Computed values

- Pm₂Sm₃PuN₆ in C2/m, no. 12: r²SCAN net moment of the non-4f electrons 4.42 μB per formula unit, non-4f contribution to the magnetisation 0.27 T, P(EF) in % without 4f magnetic moments 61
- Ho₂Co₁₂P₇ in P6̄, no. 174: r²SCAN net moment of the non-4f electrons 6.91 μB per formula unit, non-4f contribution to the magnetisation 0.33 T, P(EF) in % without 4f magnetic moments 19
- Nd₂Fe₁₂P₇ in P6̄, no. 174: r²SCAN net moment of the non-4f electrons 0.00 μB per formula unit
- Ho₂Co₇B₃ in P6/mmm, no. 191: r²SCAN net moment of the non-4f electrons 5.66 μB per formula unit, non-4f contribution to the magnetisation 0.48 T
- Pr₄V₅Si₄O₂₂ in P1̄, no. 2: r2SCAN+U net moment of the non-4f electrons 9 μB per formula unit, non-4f contribution to the magnetisation 0.25 T
- Sm2Ru3Sn5 in I-43m: r²SCAN net moment of the non-4f electrons 0.38 μB per formula unit, non-4f contribution to the magnetisation 0.021 T, P(EF) in % without 4f magnetic moments -4
- Pr₈CoGa₃ in P6₃mc, no. 186: r²SCAN net moment of the non-4f electrons 0.07 μB per formula unit, non-4f contribution to the magnetisation 0.003 T, P(EF) in % without 4f magnetic moments 39
- DyCoGa in Pnma, no. 62: r²SCAN net moment of the non-4f electrons 0.00 μB per formula unit
- ErCu(TeO3)2Cl in P21/c: r²SCAN net moment of the non-4f electrons 0.00 μB per formula unit